Calculated properties

compound  symmetry  functional  result
L12-ordered Fe3Pt  -  PBEsol  unit cell volume 50.21 Å³; number of formula units Z 1; volume per atom 12.55 Å³
Be1 Mg1 O4 Si1  I-4, no. 82  r²SCAN  unit cell volume (Z = 2) 142.7 Å³; volume per atom 10.19 Å³
Br4 Cs1 I1 Pb2  I4/mcm, no. 140  r2SCAN+rVV10  unit cell volume 1137 Å³; number of formula units Z 4
Ba4Nb14O23  Cmmm  r²SCAN  unit cell volume 1079 Å³; number of atoms in the cell 82
Ni2CuIn3  P-3m1  PBEsol  unit cell volume 91.86 Å³; number of atoms in the cell 6; volume per atom 15.31 Å³
Ag1 Ba2 Cu3 O4  C2/m, no. 12  PBEsol+D3(BJ)  unit cell volume (20 atoms) 320.0 Å³
Ca1 La1 Ru1  P4/mmm, no. 123  r²SCAN  unit cell volume 89.25 Å³; number of formula units Z 1
InSb (indium antimonide)  -  r²SCAN  unit cell volume 282.1 Å³; number of formula units Z 4